Calculations on amorphous silicon yttrium oxynitride (Y/(Si+Y) = 0.3, N/(N+O) = 0.36) with r2SCAN+rVV10 (remark: a learned potential made the glass) yield a mass density of 3.584 g/cm³, a Young's modulus of elasticity of 120.927 GPa, a mean cationic coordination number ⟨CN⟩ of 4.714, a mean nearest-neighbour bond distance of 1.956 Å and a ΔE$_{f}$ of -2.508 eV per atom.
Calculations on Ni$_{6}$TaSb [Cmmm, #65] with r²SCAN yield a ρ of 11.11 g/cm³, a ⟨d$_{NN}$⟩ of 2.569 Å, a unit-cell edge length a of 5.165 Å, a b-axis lattice constant of 7.332 Å, a c lattice constant of 5.170 Å and a mean bond length between the Ta site and its 12 nearest neighbours of 2.582 Å.
Calculations on a-Ge$_{0.38}$Se$_{0.62}$ with r2SCAN+rVV10 (remark: a learned potential made the glass) yield a mass density of 4.41 g/cm³.
Calculations on U$_{3}$Si$_{2}$C$_{2}$ [I4/mmm, #139] with r²SCAN yield a ρ of 11.07 g/cm³, an energy relative to the most stable decomposition products of -58 meV atom⁻¹, a crystal binding energy relative to isolated atoms of 6.25 eV per atom and a N(E$_{F}$) of 0.55 per eV per atom.
Calculations on HfZrGe [P4/mbm] with r²SCAN yield a ρ of 9.66 g/cm³, an energy relative to the most stable decomposition products of 6 meV atom⁻¹, a crystal binding energy relative to isolated atoms of 6.07 eV per atom and a N(E$_{F}$) of 0.46 per eV per atom.
With r2SCAN+rVV10, we obtain for PdC (palladium monocarbide) [P3, #143] a ρ of 8.23 g/cm³, an energy relative to the most stable decomposition products of 68 meV atom⁻¹, a crystal binding energy relative to isolated atoms of 6.01 eV per atom and a N(E$_{F}$) of 0.59 per eV per atom.
Calculations on MoCu$_{2}$ [I4/mmm, #139] with r²SCAN yield a ρ of 9.600 g/cm³, a ⟨d$_{NN}$⟩ of 2.548 Å, a unit-cell edge length a of 2.622 Å, a c lattice constant of 11.23 Å and a mean bond length between the Mo site and its 12 nearest neighbours of 2.672 Å.
With r²SCAN, we obtain for ordered TiPTe$_{0.5}$Se$_{0.5}$ [Imm2, #44] a ρ of 5.665 g/cm³, a ⟨d$_{NN}$⟩ of 2.564 Å, a unit-cell edge length a of 3.441 Å, a b-axis lattice constant of 4.962 Å, a c lattice constant of 12.51 Å and a mean bond length between the Ti site and its 9 nearest neighbours of 2.704 Å.
Calculations on amorphous W53Y47 with r²SCAN (remark: a learned potential made the glass) yield a mass density of 9.758 g/cm³, a mean coordination number of 12.177, a mean nearest-neighbour bond distance of 3.197 Å and a ΔE$_{f}$ of 0.398 eV per atom.
Calculations on a-La$_{0.53}$Hf$_{0.47}$O$_{1.735}$ with r2SCAN+rVV10 (remark: a learned potential made the glass) yield a mass density of 7.440 g/cm³, a Young's modulus of elasticity of 98.545 GPa, a mean cationic coordination number ⟨CN⟩ of 6.459, a mean nearest-neighbour bond distance of 2.314 Å and a ΔE$_{f}$ of -3.749 eV per atom.
As measured, ZnRe2O8 (phase not stated) has a density of 5.46 g/cm³. With rev-vdW-DF2, we obtain for ZnRe$_{2}$O$_{8}$ (zinc perrhenate) [P$\bar{3}$m1, #164] a ρ of 5.25 g/cm³ and an energy relative to the most stable decomposition products of -81 meV atom⁻¹.
Calculations on a-Fe$_{0.66}$Ga$_{0.08}$B$_{0.26}$ with r²SCAN (remark: a learned potential made the glass) yield a mass density of 7.26 g/cm³.
Calculations on HgPb$_{2}$Sn$_{2}$Te$_{5}$ [R3m, #160] with GGA-PBEsol yield a ρ of 7.949 g/cm³, a ⟨d$_{NN}$⟩ of 3.121 Å, a unit-cell edge length a of 4.452 Å, a c lattice constant of 54.41 Å and a mean bond length between the Hg site and its 6 nearest neighbours of 3.066 Å.
Calculations on Sr$_{2}$BiFeSb$_{2}$O$_{12}$ [P312, #149] with r²SCAN yield a ρ of 5.61 g/cm³, an energy relative to the most stable decomposition products of 34 meV atom⁻¹ and a crystal binding energy relative to isolated atoms of 4.59 eV per atom.
With r2SCAN+rVV10, we obtain for SbAs$_{7}$S$_{6}$ [Pm, #6] a ρ of 3.65 g/cm³ and a crystal binding energy relative to isolated atoms of 3.18 eV per atom.
With r²SCAN, we obtain for Cu$_{4}$Sn [P4/nbm, #125] a ρ of 8.446 g/cm³, a ⟨d$_{NN}$⟩ of 2.445 Å, a unit-cell edge length a of 4.856 Å, a c lattice constant of 6.219 Å and a mean separation ⟨d⟩ between tin and its 8 closest neighbors of 2.714 Å.